DFT results

Formula  Symmetry  Case  Functional  Remark  Result  lab value
SrBr₂O₄  Fddd  gap: HSE06, wavelength: 589, thickness: 500  r2SCAN with independent particles and HSE06's gap, where absorption reaches 1 per μm  by direct transitions alone, 0.38 eV above the indirect gap  E(α = 1 μm⁻¹) 3.66 eV  -
Ra₄SrUO₈  P1  -  r²SCAN  -  ρ 7.55 g/cm³; signed distance to the hull of all other phases (positive above) 97 meV per atom; E_coh 5.53 eV/atom  -
LaOs₆B₂C  I4/mmm  -  PBE  -  ΔEf -0.06 eV/atom  -
Y₂CI  P6₃/mmc  -  PET-OMAD  -  MLIP-predicted thermal pressure coefficient αK_T at 300 K 2.73 MPa/K  -
AgCd2NbF6  R-3  -  r2SCAN, from the optical spectrum  -  free-carrier plasma energy 4.83 eV  -
L11 NiCu  -  -  LDA  -  resistivity–mean free path product in the basal plane 5.890 10⁻¹⁶ Ω m²; product of resistivity and electron mean free path along the c direction 10.84 10⁻¹⁶ Ω m²  -
WC-type MoN  P-6m2  -  PBE  -  ρ 8.97 g/cm³; signed distance to the hull of all other phases (positive above) 99 meV per atom; E_coh 6.10 eV/atom; DOS at EF 0.55 per eV per atom  MoN (hexagonal): density = 9.2 g/cm³ (298 K)
galena (lead(II) sulfide)  Fm-3m  -  HSE06  -  calculated VBM–CBM gap 0.94 eV  band gap = 0.42 eV (NaCl type)